Simulation summary

- WRuO5 (Cc): r2SCAN+rVV10 volume 11 Å³ per atom
- Bi2TbLi3 (P-3m1): r2SCAN lowest optical phonon at the zone centre (negative if imaginary) 67.93 cm⁻¹
- Ba4Bi2O (I4mm), temperature: 600, bands: hse06, carriers: holes, doping: 19: AMSET without the carriers' screening of phonons (r2SCAN's bands fitted to HSE06's, without spin-orbit coupling) mobility of holes at 600 K by AMSET 18 cm²/(V s), mobility of holes at 600 K by AMSET along the second-best axis 27 cm²/(V s), share of polar phonons in the pure crystal's scattering of holes at 600 K 97 %, rate at which polar phonons scatter holes in the pure crystal at 600 K 238.3 per ps, mobility with 10¹⁹ holes per cm³ at 600 K by AMSET 18 cm²/(V s), conductivity with 10¹⁹ holes per cm³ at 600 K by AMSET 28 S/cm
- Ca7HfB6O18 (R-3): the RPA on formation and cohesion (on r2SCAN's orbitals) cohesive energy by the RPA 6.14 eV per atom, formation energy by the RPA -3.17 eV per atom
- Sn4CdSe5 (I4/m): r2SCAN shear modulus (Hill average) 23.68 GPa, Young's modulus (Hill average) 61.08 GPa, Poisson's ratio (Hill average) 0.290, longitudinal speed of sound in a polycrystal 3.614 km/s, transverse speed of sound in a polycrystal 1.966 km/s, elastic Debye temperature 218.7 K
- LiScGeO4 (Pnma), electrons: r2SCAN + SOC highest power factor over relaxation time (300 K) 3.1 ×10¹⁰ W/(m K² s), highest power factor over relaxation time (600 K) 8.3 ×10¹⁰ W/(m K² s), highest power factor over relaxation time (900 K) 15 ×10¹⁰ W/(m K² s)
- Sb(0001) on top of Ta2C(0001): r2SCAN+rVV10 work of separation 1.95 J/m², work of adhesion (at most twice the metal's surface energy) 0.601 J/m², contact angle 0 degrees, spacing 2.40 Å
- GaZrSe (P4/nmm): HSE06 calculated band gap 0.0 eV
- Zn2CaP2 (P-3m1), holes: r2SCAN + SOC (remark: The undoped crystal's own electrons and holes change the coefficient by 10 μV/K or more up to 10¹⁸ per cm³ at 900 K, and the second set's often at heavier doping and lower temperature too. Those values hang on the gap, and on giving electrons and holes the same relaxation time. r2SCAN usually makes a gap too narrow. HSE06 gives these bands a gap of 1.51 eV) Seebeck coefficient at 600 K (doping 1e+18 per cm³) 561 μV/K, Seebeck coefficient at 600 K (doping 1e+19 per cm³) 365 μV/K, Seebeck coefficient at 600 K (doping 1e+20 per cm³) 187 μV/K, Seebeck coefficient at 600 K (doping 1e+21 per cm³) 62 μV/K
- Au3Cu (P4/mmm): r2SCAN nearest neighbours (Cu–Au) 2.68 Å, nearest neighbours (Au–Au) 2.88 Å
- Ca2IrInN (P4/mmm): r2SCAN density of states within about 0.2 eV of the Fermi level 0.474 states/eV per atom
- F-43m InAs(110) on P3221 SiO2(01-11): r2SCAN+rVV10 with HSE06 band edges valence offset (film less substrate) 3.60 eV, conduction offset (film less substrate) -3.97 eV
- Pt5AlSi (P4/mmm): r2SCAN shear modulus 92.6 GPa, Young's modulus 246 GPa, Poisson ratio 0.33, density 16.2 g/cm³, hydrostatic bulk modulus 237 GPa, universal anisotropy index 0.43
- ordered Sc0.5In0.5N (Pmn21): TASK (remark: doubtful) hole mass (harmonic mean over directions) 1.072 m_e
- PuNiSrO6 (C2/c): HSE06 sizes of the largest moments within atomic spheres (Pu) 1.29 μB, sizes of the largest moments within atomic spheres (Ni) 0.89 μB, sizes of the largest moments within atomic spheres (O) 0.18 μB
- BaNb2N4 (Cc): r2SCAN electrons per atom (filled shells, Ba 5p) 6.0, band centre from the valence band top (filled shells, Ba 5p) -11.50 eV, electrons per atom (filled shells, Nb 4d) 3.0, band centre from the valence band top (filled shells, Nb 4d) -2.90 eV, electrons per atom (filled shells, N 2p) 4.2, band centre from the valence band top (filled shells, N 2p) -1.96 eV
- SnInPd4Mn2 (R-3m): r2SCAN log moment slope with log volume 0.24, hydrostatic bulk modulus 139 GPa
- ZrSeS (P-4m2), on the lattice of TiSeS: HSE06 calculated band gap 0.0 eV; vs measured: ZrSeS (P-3m1): band gap = 1.46 eV (single crystal, n-type, approximate)
- FeB-type HfSi, (100) plane strained biaxially by +1.5%: HSE06 lowest optical phonon at the zone centre (negative if imaginary) 105.5 cm⁻¹
- Al2TiS4 (C2): r2SCAN+rVV10 largest atomic moment 0.89 μB, magnetisation 0.00 T, size of the spin polarisation at Fermi level 0.00 %
- TaCaO2N(010) surface (Pmc21), terminated by 2 O, with O beneath, from the bulk band edges: r2SCAN surface electron affinity 3.2 eV
- Au3Ca4 (R-3m): r2SCAN shear modulus 16.2 GPa, Young's modulus 43.2 GPa, Poisson ratio 0.33, density 6.71 g/cm³, hydrostatic bulk modulus 42.4 GPa, universal anisotropy index 0.26
- AuY3 (Pnma): r2SCAN bulk modulus 52 GPa
- AlIr5Sc2Si2 (P4/mbm): r2SCAN nearest neighbours (Ir–Si) 2.38 Å, nearest neighbours (Sc–Si) 2.66 Å, nearest neighbours (Ir–Al) 2.67 Å
- Al3FeLa3Ge2 (P-62m): r2SCAN quadrupole coupling size (Ge) 56.3 MHz, highest NQR line (Ge) 9.38 MHz
- HfNa2Te3(111) surface (C2/m): r2SCAN surface energy 0.4 J/m²
- Rh2CoNi (C2/m): LDA magnetic moment 0.7 μB per atom
- Cu5FeSc6 (Immm): r2SCAN bulk modulus 93 GPa
- Y2SrSi3O10 (P-1), N_O center, crystallographic site 2i, (x, y, z) = (0.24, 0.89, 0.49): HSE06 transition level above valence band (+2/+1) 0.86 eV, transition level below conduction band (+2/+1) 5.96 eV, transition level above valence band (+1/0) 1.81 eV, transition level below conduction band (+1/0) 5.01 eV, transition level above valence band (0/-1) 2.64 eV, transition level below conduction band (0/-1) 4.18 eV
- PdInF5 (P63/mmc): r2SCAN volume 12 Å³ per atom
- BaCu2As2O8 (P21/c): r2SCAN elastic constant (C44) 30.6 GPa, elastic constant (C55) 32.3 GPa, elastic constant (C66) 44.5 GPa, elastic constant (C15) -7.7 GPa, elastic constant (C25) 16.7 GPa, elastic constant (C35) -17.2 GPa
- SrCrOsO6 (P312): r2SCAN energy above hull 66 meV/atom, cohesive energy 5.39 eV/atom, density 5.87 g/cm³, formation energy with spin-orbit coupling -2.010 eV/atom